Task: estimate the DFT (r2SCAN) result for orthorhombic Zn₂Pt₂HfO₈ (Pnnm).
Answer: magnetic moment 0.00 μB/formula unit

Q: What does AM05 give for cubic Ba₂SrIrO₆ (Fm3̄m) (remark: not the ground state)?
A: The total spin moment per formula unit is 2.70 μB.

Task: estimate the hybrid DFT (HSE06) result for rhombohedral CrTiO₃ (R3c).
Answer: net magnetic moment 2.0 μB/formula unit

Task: estimate the r2SCAN+rVV10 result for rhombohedral LiAgNb₂O₆ (R3̄).
Answer: total magnetic moment 0.00 μB per formula unit

Q: What does rev-vdW-DF2 give for Y2Se3Br (Cmcm)?
A: The magnetic moment is 0.00 μB per formula unit.

Task: estimate the DFT (r2SCAN) result for trigonal Co₈H (P3̄m1).
Answer: total magnetic moment per formula unit 14.36 μ_B

Q: What does r2SCAN+rVV10 give for rhombohedral LiTl₂ScCl₆ (R3̄)?
A: The magnetic moment per formula unit is 0.00 μB.

Q: What does DFT (r2SCAN) give for orthorhombic SnSe₂ (Fdd2)?
A: The net moment per formula unit is 0.00 μB.

Q: What does r2SCAN+rVV10 give for tetragonal YOF (P4/nmm)?
A: The net magnetic moment is 0.00 μB/formula unit.

Q: What does DFT (r2SCAN) give for orthorhombic K₃NaPd₂Te₄ (Pmm2)?
A: The magnetic moment per formula unit is 0.00 μB.

Task: estimate the DFT (r2SCAN) result for BaLaCuThS5 (Fmmm).
Answer: magnetic moment 0.00 μB/formula unit

Q: What does r2SCAN+U give for triclinic Na₆Mn₂Cl₁₁ (P1̄)?
A: The net magnetic moment is 0.00 μB per formula unit.